Calculated properties

Compound & Space group & Method & Result \\
\hline
HgMg3S2Se2 & Pmm2 & MACE-MPA-0 (machine-learned potential) & conventional cell volume (8 atoms) 209.6 Å³ \\
Au1 Gd1 La1 & Pnma, #62 & DFT-r2SCAN & cell volume V 345.7 Å³; number of formula units Z 4; volume per atom 28.81 Å³ \\
Na9 P2 Sb1 & Immm, #71 & revPBE+D3 & cell volume 548.9 Å³; number of formula units Z 2 \\
Al1 Ca1 N1 O3 Si1 & Pnma, #62 & DFT-r2SCAN & unit-cell volume (Z = 4) 260.4 Å³ \\
Al3 Pd4 & Immm, #71 & HISS & unit cell volume 204.1 Å³; number of formula units Z 2 \\
C4 Ta1 Ti2 V3 & R$\bar{3}$m, #166 & DFT-r2SCAN & unit cell volume (hexagonal axes, Z = 6) 662.4 Å³ \\
Mg1 P2 Pt1 & P$\bar{3}$m1, #164 & r2SCAN+rVV10 & cell volume V 67.96 Å³; number of atoms in the cell 4 \\
Chevrel-phase SrMo$_{6}$S$_{8}$ & - & DFT-PBE & conventional cell volume (hexagonal axes, 45 atoms) 868.0 Å³; volume per atom 19.29 Å³ \\